DFT results

ordered HgSn0.5Si0.5P2 (No. 82) by HSE06 with spin–orbit coupling -> thermopower S (undoped, a direction, 900 K) -444 uV/K, thermoelectric power of the undoped crystal parallel to the c axis at 900 K -394 uV/K
ordered ZnS0.25Te0.75 (No. 38) by PET-OMat-S (machine-learned potential) (remark: without LO-TO splitting) -> highest phonon wavenumber at q = 0 (without LO–TO splitting) 243 cm-1